[DFT (r2SCAN)] Nb5Os3Cd8O28 (space group R-3m, rhombohedral): unit-cell volume (hexagonal axes) = 1650 Å³, number of atoms in the cell = 132
[DFT (r2SCAN)] thiospinel Cr4FeCuS8: unit-cell volume (56 atoms) = 972.2 Å³
[DFT (r2SCAN)] IrPdTi2La (space group I4mm, tetragonal): unit-cell volume = 204.3 Å³, number of atoms in the cell = 10
[DFT (r2SCAN)] BaNa12Cs4 (space group P-6m2, hexagonal): unit-cell volume = 932.5 Å³, number of formula units Z = 1, volume per atom = 54.85 Å³
[hybrid DFT (HSE06)] PtLa2Se (space group R-3m, rhombohedral): unit-cell volume (hexagonal axes) = 342.4 Å³, number of atoms in the cell = 12
[PBE0] CaAl2Si2O8 (space group P-3c1): unit-cell volume = 334.6 Å³, number of formula units Z = 2
[DFT (r2SCAN)] NpYK2O6 (space group Fm-3m, cubic): unit-cell volume (40 atoms) = 618.8 Å³
[DFT-PBEsol] Ga2InZn3Ru8Ti2 (space group I4/mmm, tetragonal): unit-cell volume = 443.1 Å³, number of atoms in the cell = 32, volume per atom = 13.85 Å³
[r2SCAN+rVV10] PuCs2Cl6 (space group P-3m1, trigonal): unit-cell volume (Z = 1) = 282.8 Å³
[DFT-PBE] ZnTe (space group R3m): unit-cell volume (hexagonal axes, Z = 3) = 177.0 Å³
[HSE06+D3] SnS2 (space group R-3m, rhombohedral): unit-cell volume (hexagonal axes, Z = 3) = 213.2 Å³
[r2SCAN+D4] CuF2 (space group P42/n, tetragonal): unit-cell volume (Z = 4) = 133.2 Å³, volume per atom = 11.10 Å³
[r2SCAN+D3(BJ)] TaHf2Se6 (space group R-3, rhombohedral): unit-cell volume (hexagonal axes, 27 atoms) = 644.3 Å³
[DFT (r2SCAN)] LuNiIn4 (space group Cmcm): unit-cell volume = 512.2 Å³, number of atoms in the cell = 24
[OFR2] Ru2CaBa3S9 (space group P-3m1, trigonal): unit-cell volume = 341.8 Å³, number of formula units Z = 1
[hybrid DFT (HSE06)] BiRbO2 (space group C2/c, monoclinic): unit-cell volume (Z = 4) = 353.6 Å³
[DFT (r2SCAN)] Ta2VTiC4 (space group P2/m, monoclinic): unit-cell volume (8 atoms) = 82.87 Å³, volume per atom = 10.36 Å³
[PET-OMAD-S (machine-learned potential)] AgAuIn2 (space group Fm-3m, cubic): unit-cell volume = 320.0 Å³, number of atoms in the cell = 16
[r2SCAN+rVV10] C2H3InO5 (space group I-42d): unit-cell volume = 930.2 Å³, number of atoms in the cell = 88
[PET-OMat-S (machine-learned potential)] CrTiHf4N6 (space group Cmmm, orthorhombic): unit-cell volume = 265.1 Å³, number of atoms in the cell = 24
[vdW-DF3-opt2] SnInSeCl (space group Pmn21, orthorhombic): unit-cell volume (8 atoms) = 221.5 Å³, volume per atom = 27.69 Å³
[r2SCAN+rVV10] AuBr2Cl (space group Pnnm, orthorhombic): unit-cell volume = 486.1 Å³, number of atoms in the cell = 16
[DFT-PBE] K2BiSbF12 (space group Cmmm): unit-cell volume (32 atoms) = 592.0 Å³, volume per atom = 18.50 Å³
[MACE-MPA-0 (machine-learned potential)] Cd3ZnHfSrSb4 (space group Pm, monoclinic): unit-cell volume = 268.5 Å³, number of atoms in the cell = 10, volume per atom = 26.85 Å³